formula  space group  theory  result
orthorhombic Sc3AlGe2  Immm, no. 71  r2SCAN meta-GGA  zz component of the Al electric-field-gradient tensor in its principal axis system -2.96 ×10²¹ V/m²; Al quadrupolar asymmetry parameter ηQ 0.43; magnitude of e²qQ/h at the Al site 10.5 MHz; highest NQR transition frequency for Al 3.05 MHz; zz component of the Ge electric-field-gradient tensor in its principal axis system -4.98 ×10²¹ V/m²; Ge quadrupolar asymmetry parameter ηQ 0.96
orthorhombic SrPt  Pnma, no. 62  r2SCAN meta-GGA  zz component of the Sr electric-field-gradient tensor in its principal axis system -4.16 ×10²¹ V/m²; Sr quadrupolar asymmetry parameter ηQ 0.10; magnitude of e²qQ/h at the Sr site 30.7 MHz; highest NQR transition frequency for Sr 5.11 MHz
monoclinic Sr2ZnGa2  C2/m, no. 12  r2SCAN meta-GGA  zz component of the Zn electric-field-gradient tensor in its principal axis system 2.49 ×10²¹ V/m²; Zn quadrupolar asymmetry parameter ηQ 0.59; magnitude of e²qQ/h at the Zn site 7.35 MHz; highest NQR transition frequency for Zn 2.08 MHz
RbK2LaI6  R3  r2SCAN+rVV10  zz component of the Rb electric-field-gradient tensor in its principal axis system 1.47 ×10²¹ V/m²; Rb quadrupolar asymmetry parameter ηQ 0.00; magnitude of e²qQ/h at the Rb site 4.76 MHz; highest NQR transition frequency for Rb 2.38 MHz; zz component of the La electric-field-gradient tensor in its principal axis system -0.86 ×10²¹ V/m²; La quadrupolar asymmetry parameter ηQ 0.00
cubic Zn4P6N12S  I-43m, no. 217  r2SCAN meta-GGA  zz component of the Zn electric-field-gradient tensor in its principal axis system -1.95 ×10²¹ V/m²; Zn quadrupolar asymmetry parameter ηQ 0.00; magnitude of e²qQ/h at the Zn site 5.74 MHz; highest NQR transition frequency for Zn 1.72 MHz; zz component of the P electric-field-gradient tensor in its principal axis system -0.80 ×10²¹ V/m²; P quadrupolar asymmetry parameter ηQ 0.00
rhombohedral Na3LiNp3Se8  R-3m, no. 166  r2SCAN+rVV10  zz component of the Na electric-field-gradient tensor in its principal axis system -0.088 ×10²¹ V/m²; Na quadrupolar asymmetry parameter ηQ 0.45; magnitude of e²qQ/h at the Na site 0.222 MHz; highest NQR transition frequency for Na 0.115 MHz; zz component of the Li electric-field-gradient tensor in its principal axis system 0.021 ×10²¹ V/m²; Li quadrupolar asymmetry parameter ηQ 0.01
Ba6AuP  P-31c  r2SCAN meta-GGA  zz component of the Ba electric-field-gradient tensor in its principal axis system -14.8 ×10²¹ V/m²; magnitude of e²qQ/h at the Ba site 84.4 MHz; highest NQR transition frequency for Ba 42.4 MHz; P quadrupolar asymmetry parameter ηQ 0.00
monoclinic CaIrF6  C2/m, no. 12  r2SCAN meta-GGA  zz component of the Ca electric-field-gradient tensor in its principal axis system -1.62 ×10²¹ V/m²; Ca quadrupolar asymmetry parameter ηQ 0.14; magnitude of e²qQ/h at the Ca site 1.59 MHz; highest NQR transition frequency for Ca 0.341 MHz
tetragonal Ir2VSi  P4/mmm, no. 123  r2SCAN meta-GGA  zz component of the V electric-field-gradient tensor in its principal axis system 3.58 ×10²¹ V/m²; V quadrupolar asymmetry parameter ηQ 0.24; magnitude of e²qQ/h at the V site 4.50 MHz; highest NQR transition frequency for V 0.959 MHz
β-silver telluride  -  r2SCAN meta-GGA  zz component of the Te electric-field-gradient tensor in its principal axis system 8.30 ×10²¹ V/m²; Te quadrupolar asymmetry parameter ηQ 0.52
monoclinic Ba6SeS3Br2  C2/m, no. 12  r2SCAN+rVV10  zz component of the Se electric-field-gradient tensor in its principal axis system -1.47 ×10²¹ V/m²; Se quadrupolar asymmetry parameter ηQ 0.06; zz component of the Br electric-field-gradient tensor in its principal axis system 0.45 ×10²¹ V/m²; Br quadrupolar asymmetry parameter ηQ 0.08; magnitude of e²qQ/h at the Br site 3.37 MHz; highest NQR transition frequency for Br 1.69 MHz
IrPd2Pt9  P4/mmm  r2SCAN meta-GGA  zz component of the Pd electric-field-gradient tensor in its principal axis system -0.46 ×10²¹ V/m²; Pd quadrupolar asymmetry parameter ηQ 0.00; magnitude of e²qQ/h at the Pd site 7.36 MHz; highest NQR transition frequency for Pd 2.21 MHz
Mn(BH4)2  I41/acd  r2SCAN meta-GGA  zz component of the Mn electric-field-gradient tensor in its principal axis system -0.173 ×10²¹ V/m²; Mn quadrupolar asymmetry parameter ηQ 0.00; magnitude of e²qQ/h at the Mn site 1.38 MHz; highest NQR transition frequency for Mn 0.414 MHz; zz component of the B electric-field-gradient tensor in its principal axis system 0.41 ×10²¹ V/m²; B quadrupolar asymmetry parameter ηQ 0.06
monoclinic CaN2I2  C2/m, no. 12  r2SCAN+rVV10  zz component of the Ca electric-field-gradient tensor in its principal axis system 0.122 ×10²¹ V/m²; Ca quadrupolar asymmetry parameter ηQ 0.17; magnitude of e²qQ/h at the Ca site 0.120 MHz; highest NQR transition frequency for Ca 0.026 MHz; zz component of the N electric-field-gradient tensor in its principal axis system -11.5 ×10²¹ V/m²; N quadrupolar asymmetry parameter ηQ 0.00
trigonal BaCaIn2Sn2  P-3m1, no. 164  r2SCAN meta-GGA  zz component of the Sn electric-field-gradient tensor in its principal axis system 2.08 ×10²¹ V/m²; Sn quadrupolar asymmetry parameter ηQ 0.00
rhombohedral MgWO3(TeO3)  R3, no. 146  r2SCAN+rVV10  zz component of the Te electric-field-gradient tensor in its principal axis system -40.5 ×10²¹ V/m²; Te quadrupolar asymmetry parameter ηQ 0.00
CaMg2Pd2Sn2  R-3m  r2SCAN meta-GGA  zz component of the Ca electric-field-gradient tensor in its principal axis system 0.15 ×10²¹ V/m²; Ca quadrupolar asymmetry parameter ηQ 0.00; magnitude of e²qQ/h at the Ca site 0.153 MHz; highest NQR transition frequency for Ca 0.033 MHz; zz component of the Mg electric-field-gradient tensor in its principal axis system 0.90 ×10²¹ V/m²; Mg quadrupolar asymmetry parameter ηQ 0.00
orthorhombic CaLaAgSe2S  Cmcm, no. 63  r2SCAN+rVV10  zz component of the Ag electric-field-gradient tensor in its principal axis system 2.32 ×10²¹ V/m²; Ag quadrupolar asymmetry parameter ηQ 0.14; zz component of the Ca electric-field-gradient tensor in its principal axis system -1.72 ×10²¹ V/m²; Ca quadrupolar asymmetry parameter ηQ 0.50; magnitude of e²qQ/h at the Ca site 1.70 MHz; highest NQR transition frequency for Ca 0.355 MHz
monoclinic La6CS5  C2/m, no. 12  r2SCAN meta-GGA  zz component of the C electric-field-gradient tensor in its principal axis system 0.02 ×10²¹ V/m²
monoclinic CsAu(N3)4  C2/c, no. 15  r2SCAN meta-GGA  zz component of the Cs electric-field-gradient tensor in its principal axis system 4.41 ×10²¹ V/m²; Cs quadrupolar asymmetry parameter ηQ 0.28; magnitude of e²qQ/h at the Cs site 0.366 MHz; highest NQR transition frequency for Cs 0.078 MHz
C16H15BrN2OS2  P-1  r2SCAN+rVV10  zz component of the O electric-field-gradient tensor in its principal axis system 17.5 ×10²¹ V/m²; O quadrupolar asymmetry parameter ηQ 0.70; magnitude of e²qQ/h at the O site 10.8 MHz; highest NQR transition frequency for O 3.02 MHz; zz component of the Br electric-field-gradient tensor in its principal axis system 73.9 ×10²¹ V/m²; Br quadrupolar asymmetry parameter ηQ 0.09
MgPt5Ag2  I4/mmm  r2SCAN meta-GGA  zz component of the Mg electric-field-gradient tensor in its principal axis system -0.34 ×10²¹ V/m²; Mg quadrupolar asymmetry parameter ηQ 0.00; magnitude of e²qQ/h at the Mg site 1.61 MHz; highest NQR transition frequency for Mg 0.484 MHz; zz component of the Ag electric-field-gradient tensor in its principal axis system -2.45 ×10²¹ V/m²; Ag quadrupolar asymmetry parameter ηQ 0.00
Ca5Bi6O8Cl12  Immm  r2SCAN meta-GGA  zz component of the O electric-field-gradient tensor in its principal axis system -4.98 ×10²¹ V/m²; O quadrupolar asymmetry parameter ηQ 0.37; magnitude of e²qQ/h at the O site 3.08 MHz; highest NQR transition frequency for O 0.902 MHz
tetragonal Ca2Co6P5  I4/mmm, no. 139  r2SCAN meta-GGA  zz component of the Ca electric-field-gradient tensor in its principal axis system -0.89 ×10²¹ V/m²; Ca quadrupolar asymmetry parameter ηQ 0.00; magnitude of e²qQ/h at the Ca site 0.882 MHz; highest NQR transition frequency for Ca 0.189 MHz